At the r2SCAN level, La5Pd2Al [I4/mcm] shows a width of hyperbolic range of 0.00 eV and a mean interband ε2 from 800 to 2500 nm of 55.

At the r2SCAN level, Mo1 Nb5 Ta2 [I4/mmm, tetragonal] shows a width of hyperbolic range of 0.00 eV and a mean interband ε2 from 800 to 2500 nm of 22.

According to r2SCAN, Mo2 Nb3 Ta2 [C2/m, monoclinic] has a width of hyperbolic range of 0.00 eV and a mean interband ε2 from 800 to 2500 nm of 46.

At the r2SCAN level, YZr4Rh5 [P4/mmm] shows a width of hyperbolic range of 0.00 eV and a mean interband ε2 from 800 to 2500 nm of 35.